- RbK3Ru2O8 (space group P-3m1, #164): DFT (r2SCAN) volume 19.5 Å³ per atom
- Na3NbSe2Te2 (space group Fmm2, #42): DFT (r2SCAN) hole mass (harmonic mean over directions) 0.517 m_e
- HZO (space group P-4m2, #115), Zr 3d5/2 XPS peak: hybrid DFT (HSE06) binding energy from the valence band top 177.95 eV
- dashkovaite (magnesium formate dihydrate): r2SCAN+rVV10 shifted to the HSE06 gap refractive index at long wavelengths 1.51, electronic permittivity 2.28, refractive index at 589 nm 1.52, birefringence at long wavelengths 0.072, birefringence at 589 nm 0.077, Abbe number 65
- Ca3Ag2Si4O14 (space group C2/c, #15): r2SCAN with spin–orbit coupling valence spin splitting 0.00 meV, valence spin splitting coefficient α 0.00 eV Å, conduction spin splitting 0.00 meV, conduction spin splitting coefficient α 0.00 eV Å
- diyttrium carbide electride (space group R-3m, #166): PBE0 theoretical band gap 0.53 eV; vs observed: band gap 0 eV (metallic, no gap)
- Si2TeSe3 (space group Cm), electrons: r2SCAN with spin–orbit coupling Seebeck coefficient at 300 K (doping 1e+18 per cm³) -439 μV/K, Seebeck coefficient at 300 K (doping 1e+19 per cm³) -246 μV/K, Seebeck coefficient at 300 K (doping 1e+20 per cm³) -89 μV/K, Seebeck coefficient at 300 K (doping 1e+21 per cm³) -33 μV/K
- TlScF6 (space group R-3, #148), at 5 GPa: DFT (r2SCAN) (remark: without LO-TO splitting) highest zone-center phonon 585 cm⁻¹
- Sb2Te2Se/SnS2 van der Waals heterostructure: r2SCAN+rVV10 binding energy 13.60 meV/Å², spacing 3.504 Å, interface dipole -0.158 eV
- Ta6Mn5Fe (space group Immm, #71): DFT (r2SCAN) shear modulus 115 GPa, Young's modulus 298 GPa, Poisson ratio 0.30, density 13.9 g/cm³, hydrostatic bulk modulus 246 GPa, universal anisotropy index 0.33
- Mn4FeGe3 (space group P-31m, #162), (2-1-12) slab: DFT (r2SCAN) work function 4.30 eV
- Li3La2PaSe6 (space group C2/m): r2SCAN+rVV10 sizes of spin moments (with spin-orbit coupling, Pa) 0.97 μB
- TaVMoRu (space group P4mm, #99): hybrid DFT (HSE06) volume 14.9 Å³ per atom
- stannous fluoride (space group C2/m, #12), tin-119 Mössbauer spectra: r2SCAN+rVV10 isomer shift against CaSnO3 or SnO2 (Sn) 3.66 mm/s, quadrupole splitting (Sn) 1.84 mm/s, field gradient Vzz (Sn) -22.1 ×10²¹ V/m², field gradient's asymmetry (Sn) 0.13
- zinc-blende GaAs (space group F-43m), Zn on Ga's site, in the growth that favours it most: r2SCAN with HSE06 band edges formation energy with Fermi level in mid gap -0.15 eV
- Ti3Cu4Ga4 (space group Immm, #71): DFT (r2SCAN) formation energy -0.33 eV per atom
- K2HgSnSe4 (space group I-42m, #121): r2SCAN+rVV10 field gradient Vzz (Se) -27.6 ×10²¹ V/m², field gradient's asymmetry (Se) 0.96
- CdTl2SnPo4 (space group I-42m, #121): r2SCAN+rVV10 distance to the next valence band 0.40 eV
- Na3Ca2PaO6 (space group C2/m, #12): r2SCAN shifted to the HSE06 gap refractive index at 589 nm (perpendicular to the ab plane) 1.75, refractive index at 589 nm (along b) 1.81, refractive index at 589 nm (along a) 1.82
- Y2Fe15Co2 (space group R-3m, #166): DFT (r2SCAN) nearest neighbours (Co–Co) 2.31 Å, nearest neighbours (Fe–Fe) 2.44 Å, nearest neighbours (Y–Fe) 3.01 Å
- Sc3Fe (space group Pnma, #62): DFT (r2SCAN) field gradient Vzz (Fe) -3.14 ×10²¹ V/m², field gradient's asymmetry (Fe) 0.98
- CaSe (100)/hexagonal CdS (10-10) junction: r2SCAN+rVV10 with HSE06 band edges valence offset (film less substrate) 0.359 eV, conduction offset (film less substrate) 1.01 eV
- C54-TiSi2(010)/Si(001) interface with N substituted for Si, 1.35×10¹⁴ per cm²: hybrid DFT (HSE06) (remark: another sort of site lies lower; a nearly equal site gives another shift; the contact is strongly strained; an idealized interface; the same calculation in r2SCAN failed its lab check) energy relative to the main interface site (in place of Si, in the interior of Si) 2.48 eV, energy relative to the main interface site (in place of Si, in the third atomic layer of Si) 0.77 eV, energy relative to the main interface site (in place of Si, in the second atomic layer of Si) 0.00 eV, energy relative to the main interface site (as an interstitial, in the interface) -0.95 eV, energy relative to the main interface site (in place of Si, in the second atomic layer of C54-TiSi2) 0.25 eV, energy relative to the main interface site (in place of Si, in the interior of C54-TiSi2) 2.96 eV
- B1 lithium chloride, on the r2SCAN structure: HSE06 with spin-orbit coupling theoretical band gap 7.74 eV; vs observed: band gap 9.5 eV (approximate, exciton absorption not clearly separated, optical absorption)